First-principles data

* Ru2O5 (C2/c, #15): r2SCAN meta-GGA conventional cell volume (28 atoms) 296.0 Å³
* Fe5(PO4)4 (P-1): r²SCAN+U conventional cell volume (25 atoms) 304.8 Å³